Calculated properties

Calculations on Rh2VSn (No. 139) with r2SCAN yield a vibrational free energy F_vib at T = 50 K of 30 meV per atom, a vibrational free energy F_vib at T = 100 K of 26 meV per atom, a vibrational free energy F_vib at T = 200 K of 7 meV per atom, a vibrational free energy F_vib at T = 298 K of -23 meV per atom, a vibrational free energy F_vib at T = 600 K of -157 meV per atom and a vibrational free energy F_vib at T = 1000 K of -395 meV per atom.
Calculations on hexagonal Laves phase CaMg2 with r2SCAN yield a vibrational free energy F_vib at T = 50 K of 29 meV per atom, a vibrational free energy F_vib at T = 100 K of 26 meV per atom, a vibrational free energy F_vib at T = 200 K of 7 meV per atom, a vibrational free energy F_vib at T = 298 K of -22 meV per atom, a vibrational free energy F_vib at T = 600 K of -156 meV per atom and a vibrational free energy F_vib at T = 1000 K of -393 meV per atom.
Calculations on Ba2CoB6O12 (No. 148) with r2SCAN+U yield a vibrational free energy F_vib at T = 50 K of 107 meV per atom, a vibrational free energy F_vib at T = 100 K of 105 meV per atom, a vibrational free energy F_vib at T = 200 K of 97 meV per atom, a vibrational free energy F_vib at T = 298 K of 83 meV per atom, a vibrational free energy F_vib at T = 600 K of 11 meV per atom and a vibrational free energy F_vib at T = 1000 K of -134 meV per atom.
With r2SCAN, we obtain for MnFeB2 (No. 38) a vibrational free energy F_vib at T = 50 K of 79 meV per atom, a vibrational free energy F_vib at T = 100 K of 78 meV per atom, a vibrational free energy F_vib at T = 200 K of 73 meV per atom, a vibrational free energy F_vib at T = 298 K of 62 meV per atom, a vibrational free energy F_vib at T = 600 K of -7 meV per atom and a vibrational free energy F_vib at T = 1000 K of -152 meV per atom.
Calculations on CuFeAlO4 (P4122) with r2SCAN+U yield a vibrational free energy F_vib at T = 50 K of 70 meV per atom, a vibrational free energy F_vib at T = 100 K of 69 meV per atom, a vibrational free energy F_vib at T = 200 K of 62 meV per atom, a vibrational free energy F_vib at T = 298 K of 48 meV per atom, a vibrational free energy F_vib at T = 600 K of -30 meV per atom and a vibrational free energy F_vib at T = 1000 K of -189 meV per atom.
With r2SCAN, we obtain for BaAlGeF (P4/nmm) a vibrational free energy F_vib at T = 50 K of 33 meV per atom, a vibrational free energy F_vib at T = 100 K of 29 meV per atom, a vibrational free energy F_vib at T = 200 K of 11 meV per atom, a vibrational free energy F_vib at T = 298 K of -18 meV per atom, a vibrational free energy F_vib at T = 600 K of -150 meV per atom and a vibrational free energy F_vib at T = 1000 K of -383 meV per atom.
Calculations on ordered Cd0.5Zn0.5Se (No. 115) with r2SCAN+rVV10 yield a vibrational free energy F_vib at T = 50 K of 25 meV per atom, a vibrational free energy F_vib at T = 100 K of 19 meV per atom, a vibrational free energy F_vib at T = 200 K of -6 meV per atom, a vibrational free energy F_vib at T = 298 K of -42 meV per atom, a vibrational free energy F_vib at T = 600 K of -195 meV per atom and a vibrational free energy F_vib at T = 1000 K of -458 meV per atom.
With r2SCAN, we obtain for sigma-Ta2Al (No. 136) a vibrational free energy F_vib at T = 50 K of 35 meV per atom, a vibrational free energy F_vib at T = 100 K of 32 meV per atom, a vibrational free energy F_vib at T = 200 K of 14 meV per atom, a vibrational free energy F_vib at T = 298 K of -14 meV per atom, a vibrational free energy F_vib at T = 600 K of -141 meV per atom and a vibrational free energy F_vib at T = 1000 K of -368 meV per atom.
Calculations on BaPt2P3 (No. 14) with r2SCAN yield a vibrational free energy F_vib at T = 50 K of 40 meV per atom, a vibrational free energy F_vib at T = 100 K of 35 meV per atom, a vibrational free energy F_vib at T = 200 K of 16 meV per atom, a vibrational free energy F_vib at T = 298 K of -13 meV per atom, a vibrational free energy F_vib at T = 600 K of -142 meV per atom and a vibrational free energy F_vib at T = 1000 K of -371 meV per atom.
Calculations on RbK2Zn2F7 (I4/mmm) with r2SCAN yield a vibrational free energy F_vib at T = 50 K of 38 meV per atom, a vibrational free energy F_vib at T = 100 K of 35 meV per atom, a vibrational free energy F_vib at T = 200 K of 19 meV per atom, a vibrational free energy F_vib at T = 298 K of -7 meV per atom, a vibrational free energy F_vib at T = 600 K of -128 meV per atom and a vibrational free energy F_vib at T = 1000 K of -348 meV per atom.
Calculations on SrMg2FeH8 (No. 164) with r2SCAN yield a vibrational free energy F_vib at T = 50 K of 148 meV per atom, a vibrational free energy F_vib at T = 100 K of 147 meV per atom, a vibrational free energy F_vib at T = 200 K of 142 meV per atom, a vibrational free energy F_vib at T = 298 K of 132 meV per atom, a vibrational free energy F_vib at T = 600 K of 81 meV per atom and a vibrational free energy F_vib at T = 1000 K of -31 meV per atom.
With r2SCAN, we obtain for NaInGe2O6 (No. 15) a vibrational free energy F_vib at T = 50 K of 69 meV per atom, a vibrational free energy F_vib at T = 100 K of 67 meV per atom, a vibrational free energy F_vib at T = 200 K of 58 meV per atom, a vibrational free energy F_vib at T = 298 K of 40 meV per atom, a vibrational free energy F_vib at T = 600 K of -48 meV per atom and a vibrational free energy F_vib at T = 1000 K of -220 meV per atom.
Calculations on MgMnSe2 (R3m) with r2SCAN+rVV10 yield a vibrational free energy F_vib at T = 50 K of 31 meV per atom, a vibrational free energy F_vib at T = 100 K of 26 meV per atom, a vibrational free energy F_vib at T = 298 K of -26 meV per atom, a vibrational free energy F_vib at T = 600 K of -165 meV per atom and a vibrational free energy F_vib at T = 1000 K of -409 meV per atom.
With r2SCAN, we obtain for SrBiO2Cl (No. 63) a vibrational free energy F_vib at T = 50 K of 42 meV per atom, a vibrational free energy F_vib at T = 100 K of 38 meV per atom, a vibrational free energy F_vib at T = 200 K of 21 meV per atom, a vibrational free energy F_vib at T = 298 K of -6 meV per atom, a vibrational free energy F_vib at T = 600 K of -130 meV per atom and a vibrational free energy F_vib at T = 1000 K of -352 meV per atom.
Calculations on ferrous sulfide (FeS) (No. 67) with r2SCAN+rVV10 yield a vibrational free energy F_vib at T = 50 K of 42 meV per atom, a vibrational free energy F_vib at T = 100 K of 40 meV per atom, a vibrational free energy F_vib at T = 200 K of 26 meV per atom, a vibrational free energy F_vib at T = 298 K of 2 meV per atom, a vibrational free energy F_vib at T = 600 K of -112 meV per atom and a vibrational free energy F_vib at T = 1000 K of -321 meV per atom.
With r2SCAN+rVV10, we obtain for Se2S (No. 4) a vibrational free energy F_vib at T = 50 K of 29 meV per atom, a vibrational free energy F_vib at T = 100 K of 23 meV per atom, a vibrational free energy F_vib at T = 298 K of -35 meV per atom, a vibrational free energy F_vib at T = 600 K of -183 meV per atom and a vibrational free energy F_vib at T = 1000 K of -439 meV per atom.
With r2SCAN+U, we obtain for Mg5VO6 (No. 12) a vibrational free energy F_vib at T = 50 K of 73 meV per atom, a vibrational free energy F_vib at T = 100 K of 72 meV per atom, a vibrational free energy F_vib at T = 200 K of 68 meV per atom, a vibrational free energy F_vib at T = 298 K of 57 meV per atom, a vibrational free energy F_vib at T = 600 K of -12 meV per atom and a vibrational free energy F_vib at T = 1000 K of -159 meV per atom.
With r2SCAN+U, we obtain for Cs2RbMn2F7 (I4/mmm) a vibrational free energy F_vib at T = 50 K of 33 meV per atom, a vibrational free energy F_vib at T = 100 K of 29 meV per atom, a vibrational free energy F_vib at T = 200 K of 10 meV per atom, a vibrational free energy F_vib at T = 298 K of -20 meV per atom, a vibrational free energy F_vib at T = 600 K of -154 meV per atom and a vibrational free energy F_vib at T = 1000 K of -390 meV per atom.
With r2SCAN, we obtain for caesium trifluoromethoxide (CsCOF3) (No. 14) a vibrational free energy F_vib at T = 50 K of 74 meV per atom, a vibrational free energy F_vib at T = 100 K of 68 meV per atom, a vibrational free energy F_vib at T = 200 K of 48 meV per atom, a vibrational free energy F_vib at T = 298 K of 20 meV per atom, a vibrational free energy F_vib at T = 600 K of -99 meV per atom and a vibrational free energy F_vib at T = 1000 K of -310 meV per atom.
Calculations on ordered BaTe0.75Se0.25 (No. 47) with r2SCAN+rVV10 yield a vibrational free energy F_vib at T = 50 K of 14 meV per atom, a vibrational free energy F_vib at T = 100 K of 5 meV per atom, a vibrational free energy F_vib at T = 200 K of -28 meV per atom, a vibrational free energy F_vib at T = 298 K of -73 meV per atom, a vibrational free energy F_vib at T = 600 K of -256 meV per atom and a vibrational free energy F_vib at T = 1000 K of -558 meV per atom.
With r2SCAN, we obtain for CsHIF7 (P-1) a vibrational free energy F_vib at T = 50 K of 66 meV per atom, a vibrational free energy F_vib at T = 100 K of 61 meV per atom, a vibrational free energy F_vib at T = 200 K of 42 meV per atom, a vibrational free energy F_vib at T = 298 K of 15 meV per atom, a vibrational free energy F_vib at T = 600 K of -107 meV per atom and a vibrational free energy F_vib at T = 1000 K of -323 meV per atom.
With r2SCAN+rVV10, we obtain for BaGa2Te2Se2 (No. 66) a vibrational free energy F_vib at T = 50 K of 22 meV per atom, a vibrational free energy F_vib at T = 100 K of 15 meV per atom, a vibrational free energy F_vib at T = 200 K of -11 meV per atom, a vibrational free energy F_vib at T = 298 K of -50 meV per atom, a vibrational free energy F_vib at T = 600 K of -211 meV per atom and a vibrational free energy F_vib at T = 1000 K of -484 meV per atom.
Calculations on Bi5Al3Cl12 (R-3c) with r2SCAN+rVV10 yield a vibrational free energy F_vib at T = 50 K of 29 meV per atom, a vibrational free energy F_vib at T = 100 K of 21 meV per atom, a vibrational free energy F_vib at T = 200 K of -6 meV per atom, a vibrational free energy F_vib at T = 298 K of -45 meV per atom, a vibrational free energy F_vib at T = 600 K of -204 meV per atom and a vibrational free energy F_vib at T = 1000 K of -474 meV per atom.
With r2SCAN, we obtain for BaPtRuO6 (No. 149) a vibrational free energy F_vib at T = 50 K of 62 meV per atom, a vibrational free energy F_vib at T = 100 K of 60 meV per atom, a vibrational free energy F_vib at T = 200 K of 49 meV per atom, a vibrational free energy F_vib at T = 298 K of 29 meV per atom, a vibrational free energy F_vib at T = 600 K of -66 meV per atom and a vibrational free energy F_vib at T = 1000 K of -247 meV per atom.
Calculations on AgBiO2 (P21/m) with r2SCAN+rVV10 yield a vibrational free energy F_vib at T = 50 K of 45 meV per atom, a vibrational free energy F_vib at T = 100 K of 40 meV per atom, a vibrational free energy F_vib at T = 200 K of 23 meV per atom, a vibrational free energy F_vib at T = 298 K of -5 meV per atom, a vibrational free energy F_vib at T = 600 K of -127 meV per atom and a vibrational free energy F_vib at T = 1000 K of -348 meV per atom.
With r2SCAN, we obtain for RuGa3 (No. 136) a vibrational free energy F_vib at T = 50 K of 31 meV per atom, a vibrational free energy F_vib at T = 100 K of 27 meV per atom, a vibrational free energy F_vib at T = 200 K of 8 meV per atom, a vibrational free energy F_vib at T = 298 K of -21 meV per atom, a vibrational free energy F_vib at T = 600 K of -155 meV per atom and a vibrational free energy F_vib at T = 1000 K of -392 meV per atom.
Calculations on Y2O2(CO3) (Cmcm) with r2SCAN yield a vibrational free energy F_vib at T = 50 K of 88 meV per atom, a vibrational free energy F_vib at T = 100 K of 87 meV per atom, a vibrational free energy F_vib at T = 200 K of 79 meV per atom, a vibrational free energy F_vib at T = 298 K of 64 meV per atom, a vibrational free energy F_vib at T = 600 K of -15 meV per atom and a vibrational free energy F_vib at T = 1000 K of -170 meV per atom.
With r2SCAN, we obtain for Lu4Zr3O12 (P1) a vibrational free energy F_vib at T = 50 K of 63 meV per atom, a vibrational free energy F_vib at T = 100 K of 61 meV per atom, a vibrational free energy F_vib at T = 200 K of 51 meV per atom, a vibrational free energy F_vib at T = 298 K of 34 meV per atom, a vibrational free energy F_vib at T = 600 K of -56 meV per atom and a vibrational free energy F_vib at T = 1000 K of -232 meV per atom.
Calculations on Cs2NaScP2 (No. 72) with r2SCAN+rVV10 yield a vibrational free energy F_vib at T = 50 K of 27 meV per atom, a vibrational free energy F_vib at T = 100 K of 21 meV per atom, a vibrational free energy F_vib at T = 200 K of -3 meV per atom, a vibrational free energy F_vib at T = 298 K of -38 meV per atom, a vibrational free energy F_vib at T = 600 K of -189 meV per atom and a vibrational free energy F_vib at T = 1000 K of -448 meV per atom.
With r2SCAN, we obtain for Mg5Pt10Si16 (No. 216) a vibrational free energy F_vib at T = 50 K of 43 meV per atom, a vibrational free energy F_vib at T = 100 K of 40 meV per atom, a vibrational free energy F_vib at T = 200 K of 25 meV per atom, a vibrational free energy F_vib at T = 298 K of 1 meV per atom, a vibrational free energy F_vib at T = 600 K of -114 meV per atom and a vibrational free energy F_vib at T = 1000 K of -325 meV per atom.
With r2SCAN, we obtain for Sc2(SeO3)2(SeO4) (No. 14) a vibrational free energy F_vib at T = 50 K of 72 meV per atom, a vibrational free energy F_vib at T = 100 K of 70 meV per atom, a vibrational free energy F_vib at T = 200 K of 59 meV per atom, a vibrational free energy F_vib at T = 298 K of 42 meV per atom, a vibrational free energy F_vib at T = 600 K of -47 meV per atom and a vibrational free energy F_vib at T = 1000 K of -219 meV per atom.
With r2SCAN, we obtain for MgTa2S4 (No. 44) a vibrational free energy F_vib at T = 50 K of 46 meV per atom, a vibrational free energy F_vib at T = 100 K of 44 meV per atom, a vibrational free energy F_vib at T = 200 K of 32 meV per atom, a vibrational free energy F_vib at T = 298 K of 11 meV per atom, a vibrational free energy F_vib at T = 600 K of -94 meV per atom and a vibrational free energy F_vib at T = 1000 K of -292 meV per atom.